Computed values

According to r2SCAN meta-GGA, Sr2Cu3As4 (strontium copper arsenide) (P-4m2, No. 115) has a bare Drude plasma energy of 2.90 eV, a smallest eigenvalue of the unscreened plasma frequency tensor of 2.38 eV, a lowest plasmon frequency of 14.81 eV, a solar absorptivity of the opaque material of 58 %, a visible light transmittance of a 10 nm film of 37 % and an energy width ΔE of the hyperbolic window of 0.00 eV. According to HSE06 hybrid DFT, a Zn interstitial (Zn_i) in SrZn2Sb2 (strontium zinc antimonide) (P-3m1, No. 164) (remark: further charges may be stable) has a (+/0) CTL above the VBM of 0.24 eV and a (+/0) CTL below the CBM of 0.13 eV. According to DFT (PBEsol), BaVS3 (barium vanadium sulfide) (Pm-3m, No. 221) (at p = 2 GPa) has an electronic density of states near the Fermi level (within about 0.2 eV) of 0.532 states/eV per atom and a spin polarisation near the Fermi level of 17.97 %. At the r²SCAN+rVV10 level, R-3m Ba3Nb2O8(01-12) on P2/c InTaO4(11-1) shows a work of separation of 1.12 J/m2, a closest atomic contact across the interface of 2.07 Å and a dipole-induced potential shift at the interface of -1.66 eV.